compound; symmetry; case; method; result
Ti6AlSi; P-6m2; -; DFT (PBEsol); lowest optical phonon at the zone centre (negative if imaginary) 123.2 cm⁻¹
L21 VNi2Al; -; -; hybrid DFT (HSE06); lowest optical phonon at the zone centre (negative if imaginary) 140.3 cm⁻¹
BiPS2I2; Pm; same cell size and shape as BiPSe2I2; PET-OMat-S+D3(BJ) (machine-learned potential); lowest optical phonon at the zone centre (negative if imaginary) -210.1 cm⁻¹
Lu2NiZn; Fm-3m; -; DFT (PBEsol); "lowest optical phonon at the zone centre (negative if imaginary) 77.80 cm⁻¹; electrons' mean free path at 300 K 6.725 nm"
α-TiPd; -; (100)-plane biaxial strain: +2.4%; PET-MAD-S 1.6 (machine-learned potential); lowest optical phonon at the zone centre (negative if imaginary) 73.68 cm⁻¹
Ga5AlN4As2; P3m1; -; MACE-MPA-0 (machine-learned potential); lowest optical phonon at the zone centre (negative if imaginary) 10.37 cm⁻¹
BaAg2Sn2; I4/mmm; -; DFT (r2SCAN); lowest optical phonon at the zone centre (negative if imaginary) 16.64 cm⁻¹
RuNiCu3Al5; P4mm; -; DFT (r2SCAN); lowest optical phonon at the zone centre (negative if imaginary) 86.63 cm⁻¹